First-principles data

CuSeS (P213) by r²SCAN, for the best-conducting or the mean polarisation -> lowest plasmon energy for the electric field along the most conductive direction or averaged over directions 1.74 eV
Zr₃Sc₂N₄ (C2/m, #12) by r²SCAN, for the best-conducting or the mean polarisation (remark: above a zero of ε1 at 1.40 eV that is too damped to count) -> lowest plasmon energy for the electric field along the most conductive direction or averaged over directions 13.80 eV